With r2SCAN+SOC, we obtain for positive charge carriers (holes) in CsCa(N₃)₃·H₂O [P-1, #2] (remark: The holes are so heavy that they may hop rather than move in bands, which the calculation assumes) a S (300 K, doping 1e+18 cm⁻³) of 703 μV K⁻¹, a S (300 K, doping 1e+19 cm⁻³) of 505 μV K⁻¹, a S (300 K, doping 1e+20 cm⁻³) of 307 μV K⁻¹ and a S (300 K, doping 1e+21 cm⁻³) of 113 μV K⁻¹.